First-principles data

Sn4P3 in R-3m by r2SCAN => CIE L* 87, CIE a* 1, b* value -1, C* (CIELAB color) 2
rhombohedral Sb2Te3, interstitial Ti (Ti_{i}) by r2SCAN+rVV10 with HSE06 band edges (remark: further charges may be stable) => unpaired-spin count for q = +3 1
V6RhNi in Pm-3 by HSE06 => near-Fermi-level density of states (DOS, window half-width ≈ 0.2 eV) 0.688 states/eV per atom
BaMg3SnN4 in Cm by LDA (remark: doubtful: it includes the strain energy of another functional's geometry) => formation enthalpy -0.8 eV atom⁻¹